First-principles data

r2SCAN+rVV10 run on RaRe2O8 (P-3m1, #164) finished: layer exfoliation energy = 25.3 meV Å⁻², per-atom exfoliation energy = 94 meV/atom, ionisation energy I of the free-standing layer = 8.90 eV, electron affinity E_EA of the free-standing monolayer = 3.96 eV